Calculated properties

Within DFT-HSE06, ordered Hg₀.₂₅Zn₀.₇₅Se₀.₂₅Te₀.₇₅ (Amm2, no. 38) is found to have a calculated band-gap energy of 0.9 eV. Within DFT-r2SCAN, CsCl-type CoSi (Pm-3m) (remark: doubtful: the average over energy may be far from the value at the Fermi level itself, and can even change the other way) is found to have an electronic DOS in a window of about ±0.2 eV centered on the Fermi energy of 0.473 states/eV per atom, a Fermi-surface average of vF of 2.730 10⁵ m/s and a spin polarization near the Fermi level of -63.82 %. C₁₉H₁₁N₃ (P1̄, no. 2) was studied in r2SCAN+rVV10, where its dNN(C–H) equals 1.08 Å, its dNN(C–N) equals 1.15 Å and its shortest C–C bond length equals 1.35 Å. Within DFT-r2SCAN, Sc2CoCuIn4 (Amm2) is found to have a ħω_p of 2.71 eV, a Fermi-surface rms average of vF of 3.45 ×10⁵ m/s, a resistivity–mean free path product (ρλ) of 25.3 ×10⁻¹⁶ Ω m², a smallest principal plasma frequency of 2.31 eV, a largest principal plasma frequency of 2.89 eV and a ρ0λ along the best axis of 21.5 ×10⁻¹⁶ Ω m². scheelite CaO₄W was studied in rev-vdW-DF2, where its G (polycrystalline average) equals 35.9 GPa, its orientation-averaged Young's modulus equals 93.8 GPa, its Poisson's ratio (polycrystalline average) equals 0.307, its elastic constant C11 equals 146 GPa, its elastic constant C12 equals 64.5 GPa and its elastic constant C13 equals 46.3 GPa. When it is measured, the shear modulus is 37 GPa, the Young's modulus is 96 GPa, the Poisson's ratio is 0.299 (tetragonal, 293 K, Hill average of measured adiabatic single-crystal elastic constants), the C11 is 143 GPa (single crystal, 293 K), the C12 is 55.4 GPa (single crystal, 293 K) and the C13 is 39.2 GPa (tetragonal, single crystal, 298 K). Sb2SiSe5 (P-1) was studied in HSE06+D3, where its atomic volume equals 28 Å³ per atom. Within DFT-PBEsol, B₄Cu₂Mo (Immm, no. 71) (+2.25% uniaxial strain parallel to [010]) is found to have a calculated band-gap energy of 0.0 eV. Within r2SCAN+D3(BJ), O₂Se (P4₂/mnm, no. 136) is found to have an electronic DOS in a window of about ±0.2 eV centered on the Fermi energy of 0.035 states/eV per atom, a modulus of rigidity (Hill average) of 66.18 GPa, a Young's modulus E in the Hill approximation of 176.7 GPa, a ΔE relative to P1 of 423.1 meV atom⁻¹ and a VRH Poisson's ratio of 0.335. Within PET-OMat-S (machine-learned potential), GaNi₂Sc₂ (Immm, no. 71) is found to have a lowest zone-center optical phonon frequency (negative if imaginary) of 99.76 cm^-1. AgInSeS (Cc) was studied in HSE06 + SOC, where its undoped electrical conductivity over relaxation time along the best-conducting direction at 900 K equals 0.0027 ×10¹⁸ per Ω m s, its undoped σ/τ along the second-best conducting axis at 900 K equals 0.0027 ×10¹⁸ per Ω m s and its undoped σ/τ along the least conducting axis at 900 K equals 0.0024 ×10¹⁸ per Ω m s. Te vacancy in 3R-MoTe2 (R3m) (site 3a at 0 0 0.25, in the growth that favours it most) was studied in r2SCAN+rVV10 with HSE06 band edges (remark: further charges may be stable), where its formation energy with the Fermi level at midgap equals 2.40 eV. MnOPSi (Pmc2₁, no. 26) was studied in DFT-r2SCAN, where its B/G equals 1.77, its longitudinal elastic wave velocity (vl) equals 5.67 km/s, its speed of sound (transverse waves) equals 3.22 km/s, its vm equals 3.58 km/s, its TD equals 419 K and its minimum lattice contribution to the thermal conductivity equals 1.0 W m⁻¹ K⁻¹.